DFT results

With r²SCAN+rVV10, we obtain for hexagonal CoH₃O₆Te (space group P6₃) a volume of the conventional unit cell (Z = 2) of 203.3 Å³.

With MACE-MPA-0 (machine-learned potential), we obtain for MnFeNi2 (space group I-4m2) (remark: not the ground state) a unit cell volume (Z = 2) of 93.13 Å³.

Calculations on rock-salt YSe (space group Fm-3m) with rSCAN yield a volume of the conventional unit cell (8 atoms) of 190.1 Å³ and a volume per atom of 23.77 Å³.

With r²SCAN+rVV10, we obtain for hexagonal ordered W₀.₅Mo₀.₅S₂ (space group P-6m2) a unit-cell volume of 108.6 Å³ and a number of atoms in the cell of 6.

Calculations on cubic CoGaNb₆ (space group Pm-3) with DFT (PBEsol) yield a cell volume V (Z = 1) of 129.9 Å³.

Calculations on LiAg (space group P3m1) with WC yield a unit-cell volume of 67.48 Å³, a number of formula units Z of 2 and a volume per atom of 16.87 Å³.

Calculations on PbO (space group Pmn21) with r²SCAN+rVV10 yield a conventional cell volume (4 atoms) of 75.20 Å³.

With vdW-DF3-opt1, we obtain for hexagonal Ag₂BaSn₃ (space group P6/mmm) a volume of the unit cell of 158.2 Å³ and a number of atoms in the cell of 6.

With DFT (PBE), we obtain for tetragonal ordered InAs₀.₅Sb₀.₅ (space group P-4m2) a unit-cell volume (8 atoms) of 261.3 Å³.

Calculations on Ni5Au (space group P4/mmm) with BLYP yield a conventional cell volume of 77.38 Å³ and a number of atoms in the cell of 6.

With HSE06 hybrid DFT, we obtain for CoPd5GeSi2 (space group Amm2) a conventional cell volume (Z = 2) of 248.5 Å³.

With r2SCAN meta-GGA, we obtain for monoclinic Cu₄Zn₃ (space group C2/m) a unit cell volume (Z = 2) of 172.2 Å³.

With r²SCAN+SOC, we obtain for ScBiTe (space group P4/nmm) a volume of the conventional unit cell (Z = 2) of 164.7 Å³.

Calculations on monoclinic Ag₂CaO₄Sr (space group C2/m) with DFT (PBEsol) yield a cell volume of 455.8 Å³ and a number of formula units Z of 4.

With r²SCAN+rVV10, we obtain for tetragonal BiGa₂P (space group P-4m2) a unit-cell volume of 101.1 Å³ and a number of atoms in the cell of 4.

With r2SCAN meta-GGA, we obtain for tetragonal Al₇Si (space group P4/mmm) a volume of the unit cell (8 atoms) of 125.1 Å³.

Calculations on RbY2SbSe2 (space group P-3m1) with r2SCAN meta-GGA yield a cell volume of 184.1 Å³ and a number of formula units Z of 1.

Calculations on monoclinic aluminum monoselenide (space group C2/m) with rev-vdW-DF2 yield a volume of the conventional unit cell (Z = 4) of 208.4 Å³.

Calculations on Mn3(AsO4)(OH)4 (space group Pnma) with r²SCAN+U yield a unit cell volume (Z = 4) of 669.4 Å³ and a volume per atom of 10.46 Å³.

Calculations on monoclinic Cu₂SSiTe₂ (space group Cm) with r2SCAN meta-GGA yield a cell volume V (12 atoms) of 273.8 Å³.

With SevenNet-0 (machine-learned potential), we obtain for tetragonal Ag₅Ti₂ (space group I4/mmm) a volume of the conventional unit cell (Z = 2) of 249.8 Å³ and a volume per atom of 17.84 Å³.

With r2SCAN meta-GGA, we obtain for monoclinic Ag₂Co₈Ni (space group C2/m) a volume of the unit cell of 264.9 Å³ and a number of atoms in the cell of 22.

Calculations on hexagonal As₄Ca₃P₂Sr₃ (space group P-62m) with HISS yield a conventional cell volume of 332.5 Å³, a number of formula units Z of 1 and a volume per atom of 27.71 Å³.

Calculations on orthorhombic O₆Pb₂SbV (space group Amm2) with SevenNet-0 (machine-learned potential) yield a volume of the conventional unit cell of 270.1 Å³ and a number of atoms in the cell of 20.

Calculations on hexagonal Co₂GaNi₂Sb (space group P-6m2) with DFT (PBEsol) yield a unit cell volume (Z = 1) of 73.97 Å³.

With r2SCAN meta-GGA, we obtain for orthorhombic Bi₂S₄Sb (space group Imma) a volume of the conventional unit cell of 744.5 Å³, a number of atoms in the cell of 28 and a volume per atom of 26.59 Å³.

Calculations on hexagonal CFKO₃Zn (space group P-6c2) with r2SCAN meta-GGA yield a volume of the unit cell of 181.3 Å³, a number of formula units Z of 2 and a volume per atom of 12.95 Å³.

Calculations on monoclinic Ga₃InO₆ (space group Cm) with HSE06 hybrid DFT yield a volume of the conventional unit cell of 228.4 Å³, a number of formula units Z of 2 and a volume per atom of 11.42 Å³.

With r2SCAN meta-GGA, we obtain for trigonal LiSe₂Zr (space group P-3m1) a unit cell volume of 80.92 Å³ and a number of formula units Z of 1.

With r2SCAN meta-GGA, we obtain for monoclinic Ag₅AuBiCs₁₂Se₄Ta₅Te₂₀ (space group C2) a volume of the conventional unit cell of 4001 Å³, a number of atoms in the cell of 96 and a volume per atom of 41.68 Å³.

With HSE06 hybrid DFT, we obtain for orthorhombic BaLa₂MgO₅ (space group Immm) a conventional cell volume (18 atoms) of 278.1 Å³ and a volume per atom of 15.45 Å³.

Calculations on trigonal Br₆CdRu (space group P312) with r²SCAN+rVV10 yield a volume of the conventional unit cell of 232.6 Å³ and a number of formula units Z of 1.